Mn4Fe2Ga3 (I4/mmm) by DFT-r2SCAN → density 7.32 g/cm³, energy above competing phases 78 meV/atom, cohesive energy 3.52 eV/atom, states at Fermi level 0.69 per eV per atom
La2O (R-3m) by DFT-r2SCAN → density 6.28 g/cm³, energy above competing phases 156 meV/atom, cohesive energy 5.46 eV/atom